r2SCAN meta-GGA predicts that Gd3Ni5Al19 [No. 63] has a max. atomic-sphere spin moment ms of 7.15 Bohr magnetons.
LDA (VWN) gives HfTa [No. 221] an electronic DOS in a window of about ±0.2 eV centered on the Fermi energy of 1.804 states/eV per atom and an average electron speed at the Fermi level of 4.454 10⁵ m/s.
r2SCAN meta-GGA predicts that ordered CuIn0.5Ga0.5Se0.5Te1.5 [No. 1] (at a pressure of 6 GPa) has a wavenumber of the lowest-lying optical phonon at the Brillouin zone centre (negative if imaginary) of 46.02 cm^-1.
HSE06 hybrid DFT predicts that ordered HgSnS1.5Te0.5 [No. 99] (remark: doubtful: it includes the strain energy of another functional's geometry) has a formation energy per atom of -0.17 eV per atom.
r²SCAN+rVV10 gives K2HfBr2Cl4 [No. 12] a formation energy per atom of -2.15 eV per atom.
DFT (PBEsol) predicts that orthorhombic W2C has a magnetic moment of 0.00 Bohr magnetons per atom.
r2SCAN meta-GGA predicts that FePdAl2 [No. 123] has a Néel temperature of 639 K, a T_ord (mean field) of 981 K, a Weiss temperature of -1200 K, an energy span of the magnon dispersion of 487 meV and a maximum magnon velocity of 190 km/s.
r2SCAN meta-GGA predicts that Zr2Pd3Au4 [C2/m] has a theoretical bandgap energy of 0.00 eV.
r2SCAN meta-GGA predicts that SrPdIn4 [No. 63] has a principal component of the electric field gradient at the strontium site of 3.91 ×10²¹ V/m², an electric field gradient asymmetry η at the strontium nucleus of 0.07, a magnitude of CQ(Sr) of 28.8 MHz, a maximum strontium nuclear quadrupole resonance (NQR) frequency of 4.80 MHz, a principal component of the electric field gradient at the palladium site of -1.13 ×10²¹ V/m² and an electric field gradient asymmetry η at the palladium nucleus of 0.88.
r2SCAN meta-GGA predicts that LaRh4Zn8 [No. 139] has a ρλ along the worst axis of 30.9 ×10⁻¹⁶ Ω m².
r2SCAN meta-GGA predicts that Sr3Mg4Ga4 [No. 71] has a C11 of 66.2 GPa, a C12 of 31.5 GPa, a C13 of 24.5 GPa, a C22 of 60.5 GPa, a C23 of 17.4 GPa and a C33 of 80.5 GPa.
r²SCAN-L predicts that ordered Mg0.25Cd0.25Hg0.5S [No. 156] has a hole effective mass (harmonic mean over directions) of 0.271 mₑ.
DFT (PBEsol) gives SrCu2Al2Si [Cmmm] a volume of 16.9 Å^3/atom.
r2SCAN meta-GGA gives BeCdZn2Se4 [No. 8] a CBM effective mass of 0.15 mₑ.
r²SCAN+U gives Ca2MgFe(CO3)4 [P-1] (at 300 K) a third-order force as a percentage of the second-order force for classical thermal displacements of 13, a four-phonon scattering as a percentage of all scattering of heat-carrying phonons of 18 and a 100 × κC/(κP + κC) of 14.
r2SCAN meta-GGA predicts that La2RhAu [Amm2] has an interband imaginary permittivity ε″ at 3 eV of 12 and an interband imaginary permittivity ε″ at 5 eV of 6.9.
HSE06 hybrid DFT predicts that RbCu2Br3 [No. 63] has an electronic dielectric constant of 3.39, a refractive index n of 1.84, a birefringence of 0.046, a sub-gap reflectivity R of 0.088 and an electronic polarisability of 17.2 Å³ per formula unit.
r²SCAN+rVV10 gives Fe (110) on a ZrOS (110) substrate (remark: this method failed a lab check: work of separation) a work of interfacial separation of 2.08 J m-2.
BEEF-vdW predicts that RbAuF6 [No. 148] has a θD from elastic constants of 165.2 K.
HSE06 hybrid DFT predicts that PbAlVO5 [No. 144] has a theoretical min. direct gap of 4.26 eV.
r2SCAN meta-GGA predicts that CdP2O6 [C2/c] has a shear modulus G of 24.3 GPa, a tensile modulus of 62.8 GPa, a lateral contraction ratio ν of 0.29, a density of 3.66 g/cm³, a bulk modulus of elasticity of 48.8 GPa and an AU of 1.6. Experiment gives CdP2O6 (orthorhombic, P212121) a density of 3.88 g/cm³ (X-ray diffraction).
DFT (PBEsol) gives N_O (2-fold site) in CdSO4 [No. 63] (sublattice concentration 1/24) a total spin moment ms of the cell of 1 Bohr magnetons and a largest on-site spin moment of 0.498 Bohr magnetons.
r2SCAN meta-GGA gives Ag2InAl2 [P4/mbm] an interband imaginary permittivity ε″ at 0.5 eV of 67, an interband imaginary permittivity ε″ at 0.75 eV of 61, an interband imaginary permittivity ε″ at 1 eV of 78, an interband imaginary permittivity ε″ at 1.25 eV of 71, an interband imaginary permittivity ε″ at 1.5 eV of 54 and an interband imaginary permittivity ε″ at 2 eV of 28.
r²SCAN+rVV10 gives Si24Se50Te26 glass (remark: a learned potential made the glass; its conductivities tend to be high) a minimum thermal conductivity κ_min at 300 K from the Cahill model of 0.23 W m⁻¹ K⁻¹, a Cahill–Pohl κ_min in the high-temperature limit of 0.23 W m⁻¹ K⁻¹, a P-wave velocity VP of 2.05 km/s and a transverse sound velocity of 1.10 km/s.
HSE06 hybrid DFT predicts that a (010)-oriented Ti2W surface [No. 11] (4.5 Å thin film) has an E_vac − EF of 4.40 eV.
SCAN gives Ti4In3 [No. 191] an electronic DOS in a window of about ±0.2 eV centered on the Fermi energy of 0.483 states/eV per atom.
r²SCAN with HSE06 band edges predicts that Na_C in diamond (C) has a zero-phonon line (ZPL) for hole capture at q = -1 of 3.40 eV, a dFC (hole capture, initial charge state -1) of 0.13 eV, a mean phonon energy Eph for capture of a hole by the -1 charge state of 112 meV, a lower limit of the Huang-Rhys parameter for hole capture at q = -1 of 1.2, a classical hole capture barrier from the configuration coordinate diagram (initial charge -1) of 19.87 eV and a peak emission energy Eem for hole capture at charge -1 (if radiative) of 3.27 eV.
r2SCAN meta-GGA predicts that Pd2Pt5Bi [No. 55] has a hyperbolic window width of 0.00 eV and an average imaginary part of the interband relative permittivity (800–2500 nm) of 68.
r²SCAN+rVV10 with HSE06 band edges predicts that the V2MoO8 (010)/HfS2 (0001) interface has a ΔEv (V2MoO8 relative to HfS2) of -1.21 eV and a ΔEc (V2MoO8 relative to HfS2) of -1.11 eV.
r²SCAN+rVV10 predicts that P41212 TeO2(110) on F-43m ZnS(111)A has a work of interfacial separation of 1.01 J m-2 and a shortest interfacial contact distance of 1.88 angstrom.
HSE06 + spin-orbit coupling gives electrons in TiAs2O7 [C2/c] a thermoelectric power at 600 K and a carrier density of 1e+18 cm⁻³ of -712 μV/K, a thermoelectric power at 600 K and a carrier density of 1e+19 cm⁻³ of -514 μV/K, a thermoelectric power at 600 K and a carrier density of 1e+20 cm⁻³ of -321 μV/K and a thermoelectric power at 600 K and a carrier density of 1e+21 cm⁻³ of -149 μV/K.
r2SCAN meta-GGA gives La2Rh3Cu7 [No. 10] a principal component of the electric field gradient at the lanthanum site of 7.53 ×10²¹ V/m², an electric field gradient asymmetry η at the lanthanum nucleus of 0.92, a magnitude of CQ(La) of 37.5 MHz and a maximum lanthanum nuclear quadrupole resonance (NQR) frequency of 7.31 MHz.